| Formula | Space group | Case | Functional | Remark | Result |
|---|---|---|---|---|---|
| Ca2Pt2P | C2/c | - | r2SCAN meta-GGA | - | average Bader volume per Ca atom 13.3 Å³; average Bader volume per Pt atom 25.6 Å³; average Bader volume per P atom 22.0 Å³ |
| MoTe0.273Se1.727 | R3m, rhombohedral | random solid solution | r2SCAN+rVV10 | - | avg. NN spacing (Mo–Se) 2.53 angstrom; avg. NN spacing (Mo–Te) 2.70 angstrom |
| C7H7CuNO6 | C2/c, monoclinic | - | r2SCAN+rVV10 | - | magnetization M 0.05 Bohr magnetons per atom |
| Cu3Au-type Pt3Cd(110) surface | - | - | r2SCAN meta-GGA | - | work function φ 4.85 eV |
| CuPtAsS2 | Cmc2_1, orthorhombic | - | HSE06 with spin–orbit coupling | - | thermoelectric power of the undoped crystal parallel to the c axis at 300 K -391 μV K⁻¹; thermoelectric power of the undoped crystal parallel to the c axis at 600 K -182 μV K⁻¹; thermoelectric power of the undoped crystal parallel to the c axis at 900 K -95 μV K⁻¹ |
| ordered AlSI0.5Br0.5 | Cm, monoclinic | applied [010]–[100] shear of +3.6% | rVV10 | without LO-TO splitting | top zone-centre optical mode 463 cm⁻¹ |
| lithium calcium germanate | I-42m, tetragonal | Ge_Li | r2SCAN with HSE06 band edges | - | (0/-1) defect level above the top of the valence band 5.09 eV; (0/-1) defect level below the bottom of the conduction band 1.08 eV; (-1/-2) defect level above the top of the valence band 5.13 eV; (-1/-2) defect level below the bottom of the conduction band 1.05 eV; (-2/-3) defect level above the top of the valence band 5.55 eV; (-2/-3) defect level below the bottom of the conduction band 0.63 eV |
| Ca2MgRh4Ge3 | P-4m2, tetragonal | - | r2SCAN meta-GGA | - | modulus of rigidity 40.4 GPa; tensile modulus 109 GPa; Poisson's ratio σ 0.35; crystal density 6.77 g/cm³; B 118 GPa; universal anisotropy 0.32 |
| In2TeSe4 | I4/m, tetragonal | - | r2SCAN+rVV10 | - | one-dimensional rms displacement of In atoms at 298 K 0.129 angstrom; one-dimensional rms displacement of Te atoms at 298 K 0.122 angstrom; one-dimensional rms displacement of Se atoms at 298 K 0.121 angstrom |
| CsScMnI6 | P312, trigonal | +1.5% isotropic strain within the (0001) plane | CHGNet 0.3.0 (machine-learned potential) | - | elastic strain energy 0.813 meV per atom; average of the two in-plane principal stresses (tension taken as positive) 0.183 GPa |
| Sr3Pd4Al2 | C2/m | - | r2SCAN meta-GGA | - | ⟨q_Bader⟩(Sr) 1.34 e; ⟨q_Bader⟩(Pd) -1.58 e; ⟨q_Bader⟩(Al) 1.16 e |
| IrH2Br6 | C2/c, monoclinic | - | r2SCAN+rVV10 | - | me* 13.00 m₀ |
| Pb3Sn3SeS5 | Cm, monoclinic | +0.75% isotropic strain within the (100) plane | r2SCANh | - | calculated Eg 1.07 eV |
| Sr2Al2SiO7 | P2_1, monoclinic | negative charge carriers (e⁻) | r2SCAN with spin–orbit coupling | - | Seebeck coefficient at 600 K and a carrier concentration of 1e+18 cm⁻³ -479 μV K⁻¹; Seebeck coefficient at 600 K and a carrier concentration of 1e+19 cm⁻³ -284 μV K⁻¹; Seebeck coefficient at 600 K and a carrier concentration of 1e+20 cm⁻³ -114 μV K⁻¹ |
| Rb3AuTe2 | R-3c | - | r2SCAN+rVV10 | - | splitting of the top two valence bands 0.00 eV |
| Ag2HgSnTeS3 | Cm | electrons | r2SCAN with spin–orbit coupling | The undoped crystal's own electrons and holes change the coefficient by 10 μV/K or more up to 10¹⁸ per cm³ at 300 K, up to 10¹⁹ at 600 K and up to 10¹⁹ at 900 K, and the second set's often at heavier doping and lower temperature too. Those values hang on the gap, and on giving electrons and holes the same relaxation time. r2SCAN usually makes a gap too narrow. HSE06 gives these bands a gap of 0.66 eV | peak relaxation-time-normalized power factor at 600 K with S at least 100 μV K⁻¹ in absolute value 2.6 ×10¹⁰ W/(m K² s); peak relaxation-time-normalized power factor at 900 K with S at least 100 μV K⁻¹ in absolute value 5.4 ×10¹⁰ W/(m K² s) |
| MnCoNiGa | P42/mmc | - | r2SCAN meta-GGA | - | E_f -0.35 eV atom⁻¹ |
| Ba3Cu3Sc4O12 | I4/mcm, tetragonal | - | r2SCAN meta-GGA | - | one-dimensional rms displacement of Ba atoms at 0 K 0.039 angstrom; one-dimensional rms displacement of Cu atoms at 0 K 0.040 angstrom; one-dimensional rms displacement of Sc atoms at 0 K 0.039 angstrom; one-dimensional rms displacement of O atoms at 0 K 0.060 angstrom |
| theta-CuGa2 | - | - | r2SCAN meta-GGA | - | lightness (L*) 86; CIELAB a* (+ red, − green) 0.00; b* value -2; CIELAB chroma C* 2 |
| Cu5InF8 | C2/m, monoclinic | - | HSE06 hybrid DFT | - | E_f -1.55 eV atom⁻¹ |
| Cu2InBSe4 | I-4, tetragonal | negative charge carriers (e⁻) | r2SCAN with spin–orbit coupling | - | Seebeck coefficient at 900 K and a carrier concentration of 1e+18 cm⁻³ -376 μV K⁻¹; Seebeck coefficient at 900 K and a carrier concentration of 1e+19 cm⁻³ -203 μV K⁻¹; Seebeck coefficient at 900 K and a carrier concentration of 1e+20 cm⁻³ -104 μV K⁻¹ |
| ordered Hg0.25Zn0.75Te | Cm, monoclinic | - | r2SCAN+D3(BJ) | - | hole conductivity effective mass (directional harmonic mean) 0.228 m₀ |
| CsYHgS3 | Cmcm, orthorhombic | - | HSE06+D3 | - | calculated Eg 3.12 eV |
| BaMnAsF | P4/nmm, tetragonal | - | r2SCAN meta-GGA | - | electron effective mass in the ab plane 2.0 m₀; electron m* (∥ c) 10 m₀ |
| SrMg6Ag6 | Immm, orthorhombic | - | r2SCAN meta-GGA | - | ⟨q_Bader⟩(Sr) 1.31 e; ⟨q_Bader⟩(Mg) 1.23 e; ⟨q_Bader⟩(Ag) -1.44 e |
| Ag2AlBSe4 | I-4, tetragonal | V_Al | HSE06 hybrid DFT | - | (-2/-3) defect level above the top of the valence band 1.34 eV; (-2/-3) defect level below the bottom of the conduction band 1.02 eV |
| Na2LuWO4(PO4) | Ibca, orthorhombic | - | HSE06 hybrid DFT | - | calculated smallest valence-to-conduction band separation at the same k-point 6.46 eV; calculated band gap in the presence of spin-orbit coupling 6.44 eV; calculated Eg^dir (with SOC) 6.44 eV |
| HfZrPt | P4/mmm, tetragonal | - | r2SCAN meta-GGA | - | average Bader volume per Hf atom 17.0 Å³; average Bader volume per Zr atom 16.0 Å³; average Bader volume per Pt atom 24.7 Å³ |
| Y12Cu6Al | Im-3, cubic | - | r2SCAN meta-GGA | - | PDOS(EF) of yttrium 4d orbitals per eV per atom of Y 0.55; PDOS(EF) of copper 3d orbitals per eV per atom of Cu 0.074; PDOS(EF) of aluminum 3p orbitals per eV per atom of Al 0.18 |
| Mg3VH7 | P6_3/mmc, hexagonal | - | r2SCAN meta-GGA | - | E_f -0.18 eV atom⁻¹ |
| Sc6HfZr2 | C2/m | - | r2SCAN meta-GGA | - | bare plasma frequency ωpl 2.75 eV; rms electron group velocity at EF 2.45 ×10⁵ m/s; product of resistivity and mean free path 17.4 ×10⁻¹⁶ Ω m²; smallest intraband plasma frequency 2.23 eV; maximum plasma frequency 3.12 eV; best-axis ρλ 13.7 ×10⁻¹⁶ Ω m² |
| Ca0.25Ba0.75WO4 | I4_1/a, tetragonal | random solid solution | HSE06 hybrid DFT | - | energy gap to the conduction band edge at the zone-boundary point k = (0, 0, 1) 6.21 eV; energy gap Eg from the VBM to the CB valley at k ≈ (0.4, 0.37, 1) 6.32 eV; energy gap Eg from the VBM to the CB valley at k ≈ (0.3, 0.06, 1) 6.40 eV |